Calculated properties

With PBE0, we obtain for the zirconium-vacancy pair (Zr$_{Hf}$–V$_{Hf}$) in hafnia (HfO$_2$) in #29 (remark: Zr_Hf–v_Hf(-4) may not be converged; Zr_Hf–v_Hf can rearrange into a lower defect; v_Hf(-4) may not be converged; v_Hf can rearrange into a lower defect) an association energy (positive means attraction) for Zr$_{Hf}$[0] + V$_{Hf}$[4-] → (Zr$_{Hf}$–V$_{Hf}$)[4-] of 0.06 eV.